| crystal | space group | case | functional | result |
|---|---|---|---|---|
| Ba4Nb2O12Te | R3m | 600 K | r2SCAN | lattice thermal conductivity 1.4 W/(m·K); lattice thermal conductivity without isotope scattering 1.5 W/(m·K); lattice thermal conductivity including grain-boundary scattering (100 nm grains) 1.3 W/(m·K); phononic thermal diffusivity 0.54 mm²/s; isochoric volumetric heat capacity 2.68 MJ/(m³ K); heat-capacity-weighted mean anharmonic linewidth relative to frequency (%) 5.3 |
| CuO8W2Zn | P1 | 300 K | r2SCAN | lattice contribution to the thermal conductivity parallel to a 3.8 W/(m·K); lattice thermal conductivity κl in the b direction 6.1 W/(m·K); lattice thermal conductivity along the c axis 3.0 W/(m·K) |
| BeCdSe2 | I-42d | 600 K | r2SCAN | lattice contribution to the thermal conductivity parallel to a 3.4 W/(m·K); lattice thermal conductivity κl in the b direction 3.4 W/(m·K); lattice thermal conductivity along the c axis 2.8 W/(m·K) |
| ErS3Sc | Pnma | 600 K | r2SCAN | lattice contribution to the thermal conductivity parallel to a 1.2 W/(m·K); lattice thermal conductivity κl in the b direction 1.1 W/(m·K); lattice thermal conductivity along the c axis 0.98 W/(m·K) |